| compound | space group | system | expt. | theory | result |
|---|---|---|---|---|---|
| monoclinic Li2Ge2Se3 | C2/m | - | - | TASK | calculated lowest direct bandgap 1.625 eV |
| monoclinic SnSrBaS4 | P2_1/m | - | - | DFT (PBEsol) | calculated lowest direct bandgap 2.109 eV |
| orthorhombic Mg2PbSe2Te | Immm | +2.25% uniaxial strain parallel to [001] | - | DFT (PBEsol) | calculated lowest direct bandgap 1.070 eV |
| tetragonal AlScLa2O6 | I4/m | - | - | N12 | calculated lowest direct bandgap 3.544 eV |
| HgCd3Te4 | Amm2 | - | Cd0.75Hg0.25Te (alloy, F-43m): optical gap 1.15 eV (film, electrodeposited as x = 0.72, annealed at 300 C with Hg loss, optical absorption) | r2SCAN meta-GGA | calculated lowest direct bandgap 0.595 eV |
| tetragonal Ge3ZrO8 | P-42m | - | - | HSE06 hybrid DFT | calculated lowest direct bandgap 3.527 eV |
| tetragonal WTa2HfO10 | P4mm | +1.8% [110]/[001] shear strain | - | HSE06 hybrid DFT | calculated lowest direct bandgap 3.287 eV; strain energy per atom 0.333 meV per atom; τ 0.414 GPa |
| Bi6S2Te7 | C2/m | - | - | r2SCAN+D3(BJ) | calculated lowest direct bandgap 0.616 eV |
| tetragonal In2CuAgTe4 | I-4 | at 4 GPa | - | PBEsol0 | calculated lowest direct bandgap 1.682 eV |
| orthorhombic Au2GeSiS4 | Fmm2 | - | - | HISS+SOC | calculated lowest direct bandgap 2.126 eV |
| stannite HgCu2GeS4 | I-42m | (110) plane strained biaxially by -1% | unstrained HgCu2GeS4 (high-temperature orthorhombic, Pmn21): band gap 1.6 eV | HISS | calculated lowest direct bandgap 1.643 eV |
| monoclinic MgSiO3 | C2/m | - | MgSiO3 (enstatite, Pbca): band gap 8.8 eV (300 K, normal-incidence specular reflectance) | GW (G₀W₀@r2SCAN) | calculated lowest direct bandgap 8.115 eV |